compound & space group & system & method & remark & result \\
\hline
CsVMoO6 & P3 & - & r2SCAN meta-GGA & - & dNN(V–O) 1.72 angstrom; dNN(Mo–O) 1.78 angstrom; dNN(Cs–O) 3.02 angstrom \\
silicon oxide phosphate & R3̄ & calculated at 600 K & r2SCAN meta-GGA & - & κL ∥ a (within one 100 nm grain) 3.7 W/(m·K); b-axis lattice thermal conductivity of a single 100 nm grain 3.7 W/(m·K); κL ∥ c (within one 100 nm grain) 3.0 W/(m·K) \\
MgTaSb & P4/nmm & - & WC & - & density of electronic states g(E) within roughly 0.2 eV on either side of the Fermi level 0.755 states/eV per atom \\
WRuIr₂ & Cmcm & - & r2SCAN meta-GGA & - & N(EF) 0.39 per eV per atom \\
MgRuZn4 & Immm & - & r2SCAN meta-GGA & - & shear modulus G 70.2 GPa; tensile modulus 176 GPa; Poisson's ratio 0.25; ρ 7.54 g/cm^3; modulus of hydrostatic compression 118 GPa; universal anisotropy index (5G_V/GR + KV/KR − 6) 0.17 \\
PtIn₆Ga₂O₈ & Fm3̄m & - & r²SCAN + SOC & The undoped crystal's own electrons and holes change the coefficient by 10 μV/K or more up to 10¹⁸ per cm³ at 600 K and up to 10¹⁹ at 900 K, and the second set's often at heavier doping and lower temperature too. Those values, of which some even have their sign reversed, hang on the gap, and on giving electrons and holes the same relaxation time. r2SCAN usually makes a gap too narrow. HSE06 gives these bands a gap of 1.47 eV; The holes are so heavy that they may hop rather than move in bands, which the calculation assumes & intrinsic conductivity per unit relaxation time (σ/τ) at T = 600 K 0.0037 ×10¹⁸ per Ω m s; intrinsic conductivity per unit relaxation time (σ/τ) at T = 900 K 0.094 ×10¹⁸ per Ω m s \\
ordered HgSe₀.₈Te₀.₂ & R3m & +3% biaxial strain parallel to (0001), zero out-of-plane strain & SOGGA11 & - & theoretical bandgap 0.00 eV \\
LaRh2B2C & I4/mmm & - & r2SCAN meta-GGA & - & a-axis resistivity at 300 K 14 μΩ cm; ρ (I ∥ c) at 300 K 23 μΩ cm \\